Calculated properties

Crystal & Method & Remark & Cahill minimum lattice thermal conductivity at 300 K [W/(m K)] & High-temperature minimum thermal conductivity (Cahill model) [W/(m K)] & v$_{L}$ [km/s] & Shear wave velocity [km/s] \\
\hline
amorphous Zr74Hf20Si6 oxide & r2SCAN+rVV10 & a learned potential made the glass & 1.0 & 1.2 & 5.55 & 2.92 \\
Ge$_{49}$Te$_{28}$Se$_{23}$ glass & r2SCAN+rVV10 & a learned potential made the glass; its conductivities tend to be high & 0.33 & 0.33 & 2.68 & 1.48 \\
Te$_{58}$Si$_{22}$Ge$_{20}$ glass & r2SCAN+rVV10 & a learned potential made the glass; its conductivities tend to be high & 0.27 & 0.28 & 2.43 & 1.35 \\
amorphous As40Ge20Te40 & r2SCAN+rVV10 & a learned potential made the glass; its conductivities tend to be high & 0.28 & 0.29 & 2.42 & 1.33 \\
Se$_{47}$Sb$_{31}$Ge$_{22}$ glass & r2SCAN+rVV10 & a learned potential made the glass; its conductivities tend to be high & 0.30 & 0.31 & 2.50 & 1.37 \\
Bi$_{2}$O$_{3}$-PbO-BaO glass (molar ratio 27.4:47.1:25.5) & r2SCAN+rVV10 & a learned potential made the glass & 0.34 & 0.34 & 2.27 & 1.25 \\
SiO$_{0.8}$N$_{0.8}$ glass & r2SCAN+rVV10 & a learned potential made the glass & 1.4 & 1.9 & 8.38 & 4.89 \\
Se$_{36}$Sb$_{33}$Te$_{31}$ glass & r2SCAN+rVV10 & a learned potential made the glass; its conductivities tend to be high & 0.25 & 0.25 & 2.22 & 1.19 \\
amorphous Al92Zr8 oxide & r2SCAN+rVV10 & a learned potential made the glass & 1.4 & 1.8 & 7.70 & 4.23 \\
ZrO$_{2}$-TiO$_{2}$-HfO$_{2}$-Y$_{2}$O$_{3}$ glass (molar ratio 49.7:32.8:11.6:5.8) & r2SCAN+rVV10 & a learned potential made the glass & 1.1 & 1.2 & 5.69 & 2.98 \\
Se$_{35}$Si$_{29}$As$_{27}$Ge$_{9}$ glass & r2SCAN+rVV10 & a learned potential made the glass; its conductivities tend to be high & 0.38 & 0.39 & 3.01 & 1.69 \\
amorphous Sb20As13Se56S11 & r2SCAN+rVV10 & a learned potential made the glass; its conductivities tend to be high & 0.27 & 0.28 & 2.28 & 1.21 \\